Computed values

Task: estimate the r²SCAN result for CaNiPtSi2 (space group I-4m2).
Answer: per-atom electron population of the occupied Ni(3d) states 8.9, mean energy of the filled nickel 3d states measured from the Fermi level -2.17 eV, per-atom electron population of the occupied Pt(5d) states 9.0, mean energy of the filled platinum 5d states measured from the Fermi level -4.62 eV, per-atom electron population of the occupied Si(3p) states 3.2 and mean energy of the filled silicon 3p states measured from the Fermi level -3.87 eV

Q: What does r²SCAN+rVV10 give for KNiPaTe3 (space group P21/m)?
A: The per-atom electron population of the occupied K(3p) states is 6.0, the mean energy of the filled potassium 3p states measured from the Fermi level is -14.98 eV, the per-atom electron population of the occupied Ni(3d) states is 8.9, the mean energy of the filled nickel 3d states measured from the Fermi level is -1.69 eV, the per-atom electron population of the occupied Pa(6d) states is 3.0 and the per-atom electron population of the occupied Pa(5f) states is 1.7.

Q: What does r²SCAN+U give for CuMgMn3O8 (space group C2/m)?
A: The per-atom electron population of the occupied Cu(3d) states is 9.2, the occupied Cu 3d band centre relative to the VBM is -3.46 eV, the per-atom electron population of the occupied Mn(3d) states is 4.8, the occupied Mn 3d band centre relative to the VBM is -4.16 eV, the per-atom electron population of the occupied O(2p) states is 5.0 and the occupied O 2p band centre relative to the VBM is -3.13 eV.

Q: What does r²SCAN give for As6Mn4S3 (space group R3m)?
A: The per-atom electron population of the occupied S(3p) states is 4.6 and the mean energy of the filled sulfur 3p states measured from the Fermi level is -3.62 eV.

Task: estimate the r²SCAN+rVV10 result for C7H7Ag2BrO8S (space group P-1).
Answer: per-atom electron population of the occupied O(2p) states 4.8, occupied O 2p band centre relative to the VBM -4.37 eV, per-atom electron population of the occupied S(3p) states 1.5, occupied S 3p band centre relative to the VBM -7.37 eV, per-atom electron population of the occupied Br(4p) states 5.0 and occupied Br 4p band centre relative to the VBM -2.44 eV

Q: What does r²SCAN give for Cr2MgO8Pb (space group P-3m1)?
A: The per-atom electron population of the occupied Pb(6s) states is 1.9, the occupied Pb 6s band centre relative to the VBM is -5.18 eV, the per-atom electron population of the occupied Pb(6p) states is 0.7, the occupied Pb 6p band centre relative to the VBM is -3.33 eV, the per-atom electron population of the occupied Cr(3d) states is 3.9 and the occupied Cr 3d band centre relative to the VBM is -3.76 eV.

Q: What does r²SCAN+rVV10 give for C11H10N2O2 (space group Cc)?
A: The per-atom electron population of the occupied C(2p) states is 2.7, the occupied C 2p band centre relative to the VBM is -5.02 eV, the per-atom electron population of the occupied H(1s) states is 0.7, the occupied H 1s band centre relative to the VBM is -5.63 eV, the per-atom electron population of the occupied O(2p) states is 4.2 and the occupied O 2p band centre relative to the VBM is -4.73 eV.

Q: What does r²SCAN+rVV10 give for Ca6RuSb2 (space group P-62m)?
A: The per-atom electron population of the occupied Ru(4d) states is 8.3, the mean energy of the filled ruthenium 4d states measured from the Fermi level is -0.89 eV, the per-atom electron population of the occupied Sb(5s) states is 1.8, the mean energy of the filled antimony 5s states measured from the Fermi level is -9.08 eV, the per-atom electron population of the occupied Sb(5p) states is 4.9 and the mean energy of the filled antimony 5p states measured from the Fermi level is -2.21 eV.

Q: What does r²SCAN give for Au2Ca2In (space group P4/mbm)?
A: The per-atom electron population of the occupied Au(5d) states is 9.8, the mean energy of the filled gold 5d states measured from the Fermi level is -4.82 eV, the per-atom electron population of the occupied In(5s) states is 1.6, the mean energy of the filled indium 5s states measured from the Fermi level is -5.22 eV, the per-atom electron population of the occupied In(5p) states is 2.8 and the mean energy of the filled indium 5p states measured from the Fermi level is -2.04 eV.

Task: estimate the r²SCAN result for BaNiSn3 (space group Pmn21).
Answer: per-atom electron population of the occupied Ba(5p) states 6.0, mean energy of the filled barium 5p states measured from the Fermi level -13.72 eV, per-atom electron population of the occupied Ni(3d) states 8.9, mean energy of the filled nickel 3d states measured from the Fermi level -2.07 eV, per-atom electron population of the occupied Sn(5s) states 1.6 and mean energy of the filled tin 5s states measured from the Fermi level -7.10 eV

Task: estimate the r²SCAN+rVV10 result for C12H18N4O2 (space group C2/c).
Answer: per-atom electron population of the occupied C(2p) states 2.8, occupied C 2p band centre relative to the VBM -5.26 eV, per-atom electron population of the occupied H(1s) states 0.7, occupied H 1s band centre relative to the VBM -5.68 eV, per-atom electron population of the occupied O(2p) states 4.8 and occupied O 2p band centre relative to the VBM -3.46 eV

Task: estimate the r²SCAN result for BiNbO6Ti (space group P1).
Answer: per-atom electron population of the occupied Nb(4d) states 2.5, occupied Nb 4d band centre relative to the VBM -4.19 eV, per-atom electron population of the occupied O(2p) states 4.9 and occupied O 2p band centre relative to the VBM -2.78 eV

Q: What does r²SCAN give for Al2Fe2HfIr2Ti (space group P-4m2)?
A: The per-atom electron population of the occupied Hf(5d) states is 3.2, the occupied Hf 5d band centre relative to the VBM is -3.33 eV, the per-atom electron population of the occupied Ti(3d) states is 2.8, the occupied Ti 3d band centre relative to the VBM is -2.63 eV, the per-atom electron population of the occupied Fe(3d) states is 7.0 and the occupied Fe 3d band centre relative to the VBM is -1.43 eV.

Task: estimate the r²SCAN+rVV10 result for HI6Pa (space group C2/m).
Answer: per-atom electron population of the occupied Pa(6d) states 2.8, per-atom electron population of the occupied Pa(5f) states 1.7, occupied Pa 5f band centre relative to the VBM -1.14 eV, per-atom electron population of the occupied H(1s) states 0.7, occupied H 1s band centre relative to the VBM -5.35 eV and per-atom electron population of the occupied I(5p) states 5.1

Q: What does r²SCAN+U give for Ba2NiO12Te3 (space group R-3m)?
A: The per-atom electron population of the occupied Ba(5p) states is 6.0, the occupied Ba 5p band centre relative to the VBM is -12.11 eV, the per-atom electron population of the occupied Ni(3d) states is 8.2, the occupied Ni 3d band centre relative to the VBM is -2.00 eV, the per-atom electron population of the occupied Te(5s) states is 0.7 and the occupied Te 5s band centre relative to the VBM is -10.15 eV.

Task: estimate the r²SCAN+rVV10 result for AtCs3Sb (space group C2/m).
Answer: per-atom electron population of the occupied At(6p) states 5.7 and occupied At 6p band centre relative to the VBM -3.73 eV

Task: estimate the r²SCAN result for O6SbSr3 (space group R-3).
Answer: per-atom electron population of the occupied Sb(5s) states 0.7, mean energy of the filled antimony 5s states measured from the Fermi level -6.84 eV, per-atom electron population of the occupied Sb(5p) states 1.0, mean energy of the filled antimony 5p states measured from the Fermi level -3.66 eV, per-atom electron population of the occupied O(2p) states 5.1 and mean energy of the filled oxygen 2p states measured from the Fermi level -1.47 eV

Q: What does r²SCAN+U give for Hf2O9Sr3V (space group C2/m)?
A: The per-atom electron population of the occupied Hf(5d) states is 1.8, the occupied Hf 5d band centre relative to the VBM is -4.35 eV, the per-atom electron population of the occupied V(3d) states is 2.9, the occupied V 3d band centre relative to the VBM is -3.59 eV, the per-atom electron population of the occupied O(2p) states is 5.1 and the occupied O 2p band centre relative to the VBM is -3.29 eV.

Q: What does r²SCAN give for AgCaSn2 (space group P4/mmm)?
A: The per-atom electron population of the occupied Ag(4d) states is 9.8, the mean energy of the filled silver 4d states measured from the Fermi level is -4.83 eV, the per-atom electron population of the occupied Sn(5s) states is 1.7, the mean energy of the filled tin 5s states measured from the Fermi level is -7.08 eV, the per-atom electron population of the occupied Sn(5p) states is 3.0 and the mean energy of the filled tin 5p states measured from the Fermi level is -2.58 eV.

Task: estimate the r²SCAN result for Al4HfRh5 (space group P4/mmm).
Answer: per-atom electron population of the occupied Hf(5d) states 2.9, mean energy of the filled hafnium 5d states measured from the Fermi level -2.82 eV, per-atom electron population of the occupied Rh(4d) states 8.4, mean energy of the filled rhodium 4d states measured from the Fermi level -3.25 eV, per-atom electron population of the occupied Al(3p) states 2.1 and mean energy of the filled aluminum 3p states measured from the Fermi level -4.50 eV

Task: estimate the r²SCAN result for PtCrSnO6 (space group P42nm).
Answer: per-atom electron population of the occupied Pt(5d) states 7.5, occupied Pt 5d band centre relative to the VBM -4.22 eV, per-atom electron population of the occupied Cr(3d) states 4.0, occupied Cr 3d band centre relative to the VBM -3.12 eV, per-atom electron population of the occupied Sn(5s) states 0.6 and occupied Sn 5s band centre relative to the VBM -7.45 eV

Q: What does r²SCAN give for Hf2Cr3Si (space group P63/mmc)?
A: The per-atom electron population of the occupied Hf(5d) states is 3.1, the mean energy of the filled hafnium 5d states measured from the Fermi level is -1.95 eV, the per-atom electron population of the occupied Cr(3d) states is 5.1, the mean energy of the filled chromium 3d states measured from the Fermi level is -1.79 eV, the per-atom electron population of the occupied Si(3p) states is 3.0 and the mean energy of the filled silicon 3p states measured from the Fermi level is -3.58 eV.

Task: estimate the r²SCAN+rVV10 result for BaPb4S5 (space group Immm).
Answer: per-atom electron population of the occupied Ba(5p) states 6.0, occupied Ba 5p band centre relative to the VBM -12.44 eV, per-atom electron population of the occupied Pb(6s) states 1.9, occupied Pb 6s band centre relative to the VBM -7.15 eV, per-atom electron population of the occupied Pb(6p) states 1.5 and per-atom electron population of the occupied S(3p) states 4.8

Q: What does r²SCAN+rVV10 give for C14H28MnN2O12S2 (space group P-1)?
A: The per-atom electron population of the occupied C(2p) states is 2.9, the occupied C 2p band centre relative to the VBM is -5.27 eV, the per-atom electron population of the occupied O(2p) states is 5.0, the occupied O 2p band centre relative to the VBM is -4.93 eV, the per-atom electron population of the occupied S(3p) states is 1.2 and the occupied S 3p band centre relative to the VBM is -7.77 eV.